Computed values

- AlFe₃Sc₂ (space group R-3m, #166): DFT (PBEsol) largest phonon-limited transport spin polarisation along any direction 0.00 %, magnitude of the mean phonon-limited current spin polarization 0.00 %, phonon-limited electrical resistivity at 300 K in the lowest-resistivity direction 49.64 micro-ohm cm